Computed values

At the HSE level, LuAsO4 (P4/nbm, No. 125) shows a cell volume V of 134.1 Å³, a number of formula units Z of 2 and a volume per atom of 11.17 Å³. According to rev-vdW-DF2, TiHf2PtSe8 (P2/m) has a cell volume of 280.0 Å³, a number of formula units Z of 1 and a volume per atom of 23.33 Å³.